First-principles data

- CaSO₄ (space group I4₁/a, no. 88): DFT (PBE) unit-cell volume 285.1 Å³, number of formula units Z 4
- Tl4PbO3 (space group Cm): rev-vdW-DF2 unit-cell volume (Z = 2) 357.1 Å³, volume per atom 22.32 Å³
- Mg₄TlPb (space group P4/mmm, no. 123): DFT (r2SCAN) unit-cell volume (6 atoms) 157.4 Å³
- NiTlFeO₄ (space group Pnma, no. 62): PBE+U unit-cell volume 329.3 Å³, number of atoms in the cell 28